Calculated properties

Crystal  Space group  Functional  Result
RbIO2F2  Pca21  DFT (r2SCAN)  modulus of rigidity 8.8 GPa; Young modulus 23.2 GPa; negative ratio of transverse to axial strain 0.32; theoretical density 4.12 g cm⁻³; bulk modulus 21.5 GPa; elastic anisotropy (universal index) 0.72
GdPd5  Cmmm  DFT (r2SCAN)  modulus of rigidity 47 GPa; Young modulus 127 GPa
Ca6Ge2ON  #225  DFT (r2SCAN)  modulus of rigidity 43.8 GPa; Young modulus 107 GPa; negative ratio of transverse to axial strain 0.22; theoretical density 3.23 g cm⁻³; bulk modulus 62.7 GPa; elastic anisotropy (universal index) 0.17
La2CuZnAl6  #99  DFT (r2SCAN)  modulus of rigidity 55.0 GPa; Young modulus 135 GPa; negative ratio of transverse to axial strain 0.23; theoretical density 4.74 g cm⁻³; bulk modulus 82.3 GPa; elastic anisotropy (universal index) 0.51